| compound | symmetry | method | result |
|---|---|---|---|
| FeInHf2O6 | P2_1/c | r²SCAN+U | unit cell volume 1024 Å³; number of formula units Z 8 |
| KSrZrNbO6 | F-43m | SevenNet-l3i5 (machine-learned potential) | unit cell volume 563.9 Å³; number of atoms in the cell 40 |
| YInSnCl6 | P312 | r²SCAN+rVV10 | unit cell volume 285.3 Å³; number of atoms in the cell 9 |
| Ti2GeO6 | C2 | hybrid DFT (HSE06) | unit cell volume (Z = 2) 394.2 Å³ |
| Ta3PtSi4 | Pm | DFT (PBEsol) | unit cell volume (8 atoms) 120.6 Å³; volume per atom 15.07 Å³ |
| Ba3GeSn2O9 | P-3m1 | SevenNet-0 (machine-learned potential) | unit cell volume 208.3 Å³; number of formula units Z 1 |
| Y2Se2Te | Immm | PET-OMAD-S (machine-learned potential) | unit cell volume 307.1 Å³; number of atoms in the cell 10; volume per atom 30.71 Å³ |
| Sn5Si2C7 | R3m | rev-vdW-DF2 | unit cell volume (hexagonal axes, Z = 3) 608.0 Å³; volume per atom 14.48 Å³ |